Calculated properties

- sphalerite ZnTe, under 2 GPa pressure: GW (G0W0 from PBEsol) computed smallest direct gap 2.427 eV [expt.: ZnTe (F-43m) at ambient pressure: band gap 2.26 eV (bulk)]
- NaN3 (R-3m), started as R3m: HSEsol computed smallest direct gap 5.748 eV
- rhombohedral Be1 Se1 Te1 Zn1 (R3m, No. 160): mBJ computed smallest direct gap 2.683 eV
- trigonal In1 N3 Sc1 Y1 (P3m1, No. 156): PBE computed smallest direct gap 2.037 eV
- tetragonal K1 Li1 Te1 (P4/nmm, No. 129), under 1 GPa pressure: r2SCANh computed smallest direct gap 3.917 eV
- diamond cubic Si (Fd-3m): LDA computed smallest direct gap 2.618 eV [expt.: smallest direct gap 3.4 eV (diamond, approximate)]
- InAl2As3 (P3m1), on the lattice of GaAl2As3: GW (G0W0 from PBE) computed smallest direct gap 2.103 eV
- trigonal Ge1 Se1 Sn2 Te2 (P3m1, No. 156), (11-20) surface plane, 4.3 Å thick film: HSE06@PBE computed smallest direct gap 1.303 eV
- monoclinic Ge1 O6 Si2 (C2, No. 5), uniaxial strain ε = +1% along [001]: mBJ computed smallest direct gap 7.343 eV
- trigonal Mg1 Te3 Zn2 (P3m1, No. 156), (11-20) surface plane, 4.4 Å thick film: HSE06@PBE computed smallest direct gap 3.328 eV
- zinc-blende BeSe, +2.4% [110] uniaxial strain, lateral dimensions fixed: B3LYP computed smallest direct gap 5.766 eV [expt.: unstrained BeSe (zincblende, F-43m): smallest direct gap 5.5 eV (direct gap at zone centre)]
- cubic perovskite BaTiO3: HSE06 computed smallest direct gap 3.148 eV [expt.: band gap 3.41 eV (thermal gap from high-temperature equilibrium conductivity (above 600 C), conductivity minimum vs PO2)]